First-principles data

- Al$_{2}$In$_{4}$N$_{5}$As (Cm): PBEsol cell volume V (24 atoms) 366.1 Å³
- Ba$_{2}$SrWO$_{6}$ (I4/m): r2SCAN unit cell volume 317.7 Å³, number of formula units Z 2
- In2TeSe (P-6m2): LDA volume of the conventional unit cell (16 atoms) 500.9 Å³
- Bi2InCrO6 (P21/c): r²SCAN+U volume of the conventional unit cell 253.8 Å³, number of atoms in the cell 20, volume per atom 12.69 Å³
- MgCd$_{2}$Se$_{3}$ (Immm): PBEsol cell volume (12 atoms) 261.1 Å³
- LaIn2 (P63/mmc): r2SCAN (remark: doubtful) unit cell volume (Z = 2) 169.9 Å³
- Ba6PtTi5O18 (P3m1): HSE06 cell volume 397.8 Å³, number of atoms in the cell 30
- Zr$_{36}$Ni$_{11}$N$_{12}$Po (Pmm2): r2SCAN unit cell volume 985.2 Å³, number of atoms in the cell 60, volume per atom 16.42 Å³